{"formula": "Bi4 Cl4 O1 S1 Se2", "sg": "Cm", "xc": "HSE06+D3(BJ)", "volume [Å³/atom]": 25.7}
{"formula": "Al1 Ge1", "sg": "Cmc2₁", "xc": "DFT-LDA", "volume [Å³/atom]": 20.8}